rMS-RPBEl predicts that ordered Mo3Sn0.5Si0.5 in P4/mmm has a calculated energy gap of 0.0 eV.
r2SCAN+U gives MnFe6In3GaTiO18 in Pnn2 a G of 73 GPa and a Young's modulus (Y) of 193 GPa.
hybrid DFT (HSE06) gives CsKSe in P4/nmm (on the lattice of CsTlSe) a calculated energy gap of 3.0 eV.
r2SCAN+rVV10 gives cubic FeCo(110)/perovskite CaSnO3(001) (remark: this method failed a lab check: work of separation) a work of separation W_sep of 2.33 J m⁻².
hybrid DFT (HSE06) predicts that molybdenum germanide (Mo7Ge) in Pm-3 (remark: doubtful: it includes the strain energy of another functional's geometry) has a formation energy per atom of 0.0 eV per atom.
r2SCAN+rVV10 shifted to the HSE06 gap predicts that sodium silver indium sulfide (NaAgIn2S4) in I-4 has a calculated absorption onset energy minus bandgap of 0.10 eV, an absorption threshold for vertical transitions at α = 10 μm⁻¹ of 3.37 eV, a linear absorption coefficient (direct transitions, 589 nm) of 0.00 per μm and a maximum theoretical PV efficiency for a 0.5-micrometer-thick absorber (direct absorption only) of 15.4 %.
DFT (r2SCAN) predicts that zinc chromium iridium oxide (ZnCrIrO6) in P4_2nm has an rms atomic displacement of zinc per Cartesian direction at 298 K of 0.074 Å, an rms atomic displacement of chromium per Cartesian direction at 298 K of 0.062 Å, an rms atomic displacement of iridium per Cartesian direction at 298 K of 0.051 Å and an rms atomic displacement of oxygen per Cartesian direction at 298 K of 0.074 Å.
r2SCAN+rVV10 gives C5H7BClNO2 in Pc an electron effective mass m* of 14.00 m₀.
r2SCAN with HSE06 band edges predicts that the O self-interstitial (O_i) in tetragonal scheelite bismuth vanadium tetraoxide (remark: further charges may be stable) has a zero-phonon line for hole capture in charge state -1 of 1.99 eV and a Franck–Condon relaxation energy on hole trapping by the -1 charge state of 1.95 eV.
DFT (r2SCAN) predicts that beta-ytterbium orthoborate (evaluated at temperature T = 300 K) has a κ_lat (a axis) of 5.2 W/m-K, a LTC along the b-axis of 5.2 W/m-K and a c-axis phonon thermal conductivity kph of 6.3 W/m-K.
hybrid DFT (HSE06) gives a substitutional S impurity at the O site (S_O) in gallium-oxygen glass (40 at.% Ga and 60 at.% O) (site-to-site average) (remark: this method failed its lab check; a learned potential made the glass; only 1 of 6 sites gave a value) a (0/−) CTL above the VBM of 4.05 eV and a (0/−) CTL below the CBM of -0.19 eV.
DFT (r2SCAN) predicts that a neutral Zn vacancy in ZnAs in Pbca (Zn-rich) has a formation energy without structural relaxation of 1.45 eV and a total moment difference (final − initial) of 0.0 μ_B.